DFT results

Task: estimate the r²SCAN result for AlPdRhHf (F-43m, #216).
Answer: elastic tensor component C11 209 GPa, elastic tensor component C12 175 GPa and elastic tensor component C44 62.6 GPa

Q: What does r²SCAN give for MgIn2B2O6 (P-1, #2)?
A: The elastic tensor component C45 is -7.1 GPa, the elastic tensor component C46 is -11.0 GPa and the elastic tensor component C56 is 6.3 GPa.

Task: estimate the r²SCAN result for Ba4CaCu2O9C (Amm2, #38).
Answer: elastic tensor component C11 159 GPa, elastic tensor component C12 42.8 GPa, elastic tensor component C13 39.1 GPa, elastic tensor component C22 179 GPa, elastic tensor component C23 40.6 GPa and elastic tensor component C33 155 GPa

Q: What does r²SCAN give for Cu2SiSe3 (Cc, #9)?
A: The elastic tensor component C46 is -10.1 GPa.